First-principles data

## LiMnCl4 in P-1
r2SCAN+U+rVV10 results
average net Bader charge per Li atom: 0.91 e
average net Bader charge per Mn atom: 1.60 e
average net Bader charge per Cl atom: -0.63 e

## Sr2ZnPtO6 in C2/m, #12
r²SCAN results
average net Bader charge per Sr atom: 1.64 e
average net Bader charge per Zn atom: 1.45 e
average net Bader charge per Pt atom: 1.92 e
average net Bader charge per O atom: -1.11 e